{"compound": "NaSrSbCl₆", "space_group": "P312", "method": "HSE06", "volume of the conventional unit cell [Å³]": 272.9, "number of atoms in the cell": 9}
{"compound": "Cs₂PtC₂", "space_group": "P3̄m1", "method": "PBE", "volume of the conventional unit cell (5 atoms) [Å³]": 150.8}
{"compound": "PbPd₂As₂", "space_group": "P4/nmm", "method": "PET-MAD-S 1.6 (machine-learned potential)", "volume of the conventional unit cell (Z = 2) [Å³]": 199.2}
{"compound": "In₄SbP₃", "space_group": "P4̄3m", "method": "GFN1-xTB (tight binding)", "volume of the conventional unit cell [Å³]": 225.8, "number of formula units Z": 1}
{"compound": "ZrNiIr₂", "space_group": "P4/mmm", "method": "r2SCAN", "volume of the conventional unit cell (4 atoms) [Å³]": 58.84, "volume per atom [Å³]": 14.71}
{"compound": "Cr5Ir6Si", "space_group": "Immm", "method": "r2SCAN", "volume of the conventional unit cell (24 atoms) [Å³]": 324.0, "volume per atom [Å³]": 13.50}
{"compound": "Ga₂B₂AsP₃", "space_group": "Pm", "method": "PBEsol", "volume of the conventional unit cell (8 atoms) [Å³]": 127.7, "volume per atom [Å³]": 15.97}
{"compound": "Cr₂SnTe₅", "space_group": "Cmcm", "method": "r2SCAN+rVV10", "volume of the conventional unit cell [Å³]": 855.4, "number of atoms in the cell": 32, "volume per atom [Å³]": 26.73}
{"compound": "Mn₃Ta₂O₈", "space_group": "I4₁/a", "method": "revPBE", "volume of the conventional unit cell [Å³]": 1323, "number of formula units Z": 8, "volume per atom [Å³]": 12.72}
{"compound": "MgSc₂HfN₄", "space_group": "P2/m", "method": "r2SCAN", "volume of the conventional unit cell [Å³]": 89.98, "number of formula units Z": 1}
{"compound": "Ti₃FeS₆", "space_group": "R3̄", "method": "SevenNet-0 (machine-learned potential)", "volume of the conventional unit cell (hexagonal axes) [Å³]": 490.7, "number of atoms in the cell": 30}
{"compound": "LiMnO₄·3H₂O", "space_group": "P6₃mc", "method": "r2SCAN+rVV10", "volume of the conventional unit cell (30 atoms) [Å³]": 261.9, "volume per atom [Å³]": 8.730}